Simulation summary

Q: What does r2SCAN+rVV10 with HSE06 band edges give for a bilayer with PtTeS on top of ZrNBr (remark: this method failed a lab check: barrier for holes)?
A: The VBO (ZrNBr relative to PtTeS) is -0.515 eV.

Task: estimate the r2SCAN result for Ga<sub>3</sub>Sc<sub>2</sub>Zn (Fmmm, #69).
Answer: DOS at the Fermi level 0.44 per eV per atom

Q: What does r2SCAN+rVV10 give for Ag<sub>3</sub>Bi<sub>3</sub>MnSe<sub>8</sub> (R-3m, #166)?
A: The one-dimensional rms displacement of Ag atoms at 0 K is 0.048 Å, the one-dimensional rms displacement of Bi atoms at 0 K is 0.037 Å, the one-dimensional rms displacement of Mn atoms at 0 K is 0.047 Å and the one-dimensional rms displacement of Se atoms at 0 K is 0.048 Å.

Q: What does r2SCAN give for N<sub>2</sub>S<sub>3</sub>Y<sub>4</sub> (C2/m, #12)?
A: The dimensionless Fröhlich coupling strength for electrons is 2.16, the electron polaron binding energy is 114 meV, the e⁻ polaron eff. mass is 1.9 mₑ, the Fröhlich electron-phonon coupling parameter for holes is 1.59, the polaronic binding energy of a hole is 84 meV and the polaronic hole mass is 1.1 mₑ.

Task: estimate the r2SCAN+rVV10 result for Au<sub>2</sub>I<sub>8</sub>KU (P-1, #2).
Answer: formation energy relative to the convex hull 58 meV per atom, atomisation energy per atom 2.88 eV atom⁻¹, ρ<sub>calc</sub> 5.76 g/cc and formation energy per atom including spin-orbit coupling -0.694 eV atom⁻¹

Task: estimate the DD-r2SCANH result for C<sub>16</sub>H<sub>6</sub>S<sub>6</sub> (C2/c, #15) (pressure: 3 GPa).
Answer: calculated minimum vertical band gap 2.520 eV

Task: estimate the r2SCAN with HSE06 band edges result for interstitial Mg in cubic Sc2O3 (Ia-3) (in the growth that favours it most) (remark: further charges may be stable).
Answer: formation energy with the Fermi level at midgap -0.07 eV

Task: estimate the HSE06 result for BiCa<sub>2</sub>O<sub>6</sub>V (Cmc2<sub>1</sub>, #36).
Answer: calculated energy gap 4.37 eV

Q: What does HSE06, corrected for spin-orbit coupling give for I<sub>5</sub>LaO<sub>16</sub>V (P2<sub>1</sub>/c, #14)?
A: The calculated energy gap is 3.73 eV.

Q: What does r2SCAN give for Cl<sub>3</sub>Nd<sub>5</sub>O<sub>10</sub>Te<sub>2</sub> (C2/m, #12)?
A: The strongest IR peak position is 310 cm-1, the maximum IR mode intensity is 2484 km/mol, the ΣI_IR is 13061 km/mol and the largest ω<sub>LO</sub> among the polar modes is 880 cm-1.

Task: estimate the r2SCAN+U+rVV10 result for C4H8CoO7 (P-1).
Answer: formation energy -0.92 eV atom⁻¹

Q: What does r2SCAN give for CaPt (P6<sub>3</sub>/mmc, #194)?
A: The formation energy is -0.97 eV atom⁻¹.

Q: What does r2SCAN+rVV10 give for AsBiO<sub>3</sub> (P2<sub>1</sub>/c, #14) (at a temperature of 300 K)?
A: The median MFP of heat-carrying phonons is 13 nm, the median heat-carrier speed is 1.7 km s⁻¹ and the median phonon lifetime (heat-carrying modes) is 7.7 ps.

Q: What does r2SCAN give for FeGa<sub>8</sub>Y<sub>2</sub> (P4/mmm, #123)?
A: The slope of ln(magnetic moment) vs. ln(volume) is 1.58 and the hydrostatic bulk modulus is 78.7 GPa.

Task: estimate the r2SCAN+rVV10 result for the (110) surface of TaNbO5 (Cm).
Answer: surface energy 0.94 J/m^2

Q: What does HSE06 + SOC give for electrons in γ-Ba<sub>4</sub>O<sub>9</sub>Ta<sub>2</sub> (P6<sub>3</sub>/m, #176)?
A: The S (300 K, doping 1e+18 cm⁻³) is -592 μV K⁻¹, the S (300 K, doping 1e+19 cm⁻³) is -396 μV K⁻¹, the S (300 K, doping 1e+20 cm⁻³) is -210 μV K⁻¹ and the S (300 K, doping 1e+21 cm⁻³) is -54 μV K⁻¹.

Task: estimate the r2SCAN result for Ag<sub>4</sub>AlCa (Cmmm, #65).
Answer: mean Bader effective charge Q<sub>B</sub> of Ca 1.45 e, mean Bader effective charge Q<sub>B</sub> of Ag -0.62 e and mean Bader effective charge Q<sub>B</sub> of Al 1.03 e

Task: estimate the r2SCAN with HSE06 band edges result for Ge(110) covered by NbGe<sub>2</sub>.
Answer: barrier height Φ<sub>Bn</sub> 0.601 eV and barrier height Φ<sub>Bp</sub> 0.0515 eV

Q: What does r2SCAN + SOC give for holes in BiFO<sub>6</sub>Ta<sub>2</sub> (Imma, #74)?
A: The S (600 K, doping 1e+18 cm⁻³) is 825 μV K⁻¹, the S (600 K, doping 1e+19 cm⁻³) is 626 μV K⁻¹, the S (600 K, doping 1e+20 cm⁻³) is 428 μV K⁻¹ and the S (600 K, doping 1e+21 cm⁻³) is 230 μV K⁻¹.

Q: What does rVV10 give for a neutral Vac<sub>Sb</sub> center (site 1 of 2) in BiSb<sub>2</sub>ScTe<sub>6</sub> (Cm, #8) (30-atom supercell, referenced to the pure elements)?
A: The formation energy is 1.91 eV.

Task: estimate the r2SCAN+U result for YCrO4 (I41/a).
Answer: main component V<sub>zz</sub> of the EFG tensor at O 5.22 ×10²¹ V/m², EFG asymmetry (O) 0.68, magnitude of the O quadrupole coupling constant 3.23 MHz and O NQR frequency ν<sub>NQR</sub> (highest line) 0.902 MHz

Task: estimate the r2SCAN+rVV10 result for CaCsGaS<sub>3</sub> (Cmcm, #63).
Answer: average volume per atom 27.7 Å³ per atom

Q: What does derived from diffusion Monte Carlo on cohesion (with LDA's fixed nodes) and from the RPA on formation and cohesion (on r2SCAN's orbitals) give for SbSiTe3 (R-3, rhombohedral)?
A: The amount by which the random phase approximation underestimates the cohesive energy is 0.09 eV atom⁻¹.

Task: estimate the PBEsol result for Cd<sub>3</sub>MgS<sub>3</sub>Se (P3m1, #156) (pressure: 1 GPa) (remark: doubtful).
Answer: static dielectric constant 8.9